Calculations on UMo3C4 [Pm-3n] with DFT (PBE) yield a total spin moment per formula unit of 0.00 μB.
With DFT (PBE), we obtain for B2 CoFe a net moment per formula unit of 4.58 μB.
With rVV10, we obtain for Mn3Al2Si3O12 [Ia-3d] (remark: in its own antiferromagnetic order) a total magnetic moment per formula unit of 0.00 μB.
Calculations on Co3NiRh4Ga8 [Pm-3m] with DFT (r2SCAN) yield a net magnetic moment per formula unit of 0.85 μB.
Calculations on WVO4 [Cmmm] with LAK yield a net moment of 2.23 μB/formula unit.
With PBEsol+SOC, we obtain for IMnO2Sb [P21/m, monoclinic] (remark: not the ground state) a magnetic moment of 5.00 μB per formula unit.
Calculations on CoFe9Pd2 [P4/mmm, tetragonal] with DFT (PBEsol) (remark: another spin order may be lower) yield a net magnetic moment per formula unit of 26.41 μB.
Calculations on LiScSe2 [Pm, monoclinic] with r2SCAN+rVV10 yield a magnetic moment per formula unit of 0.00 μB.
Calculations on WVTe4 [P-6m2] with TASK (remark: another spin order may be lower) yield a magnetic moment of 1.01 μB per formula unit.
Calculations on CrNi2Sb2Ti [R3m, rhombohedral] with DFT (PBEsol) (remark: another spin order may be lower) yield a magnetic moment of 3.92 μB per formula unit.
Calculations on LaMoO4 [C2/c, monoclinic] with DFT (PBEsol) (remark: other calculations of this phase find no net moment) yield a net magnetic moment of 0.97 μB per formula unit.
Calculations on YZn2Zr [P4/mmm, tetragonal] with DFT (r2SCAN) yield a magnetic moment of 0.00 μB/formula unit.
Calculations on In6Mn3Zr [Pm, monoclinic] with hybrid DFT (HSE06) (remark: another spin order may be lower) yield a total magnetic moment per formula unit of 12.61 μB.
Calculations on Pb3Y5 [P63/mcm, hexagonal] with DFT (r2SCAN) yield a total magnetic moment per formula unit of 0.4 μB.
Calculations on Ni2O8P2Zn [Fddd, orthorhombic] with PBE+U yield a total magnetic moment of 0.00 μB/formula unit.
With DFT (r2SCAN), we obtain for BOsSr [P4/nmm, tetragonal] a net moment of 0.00 μB per formula unit.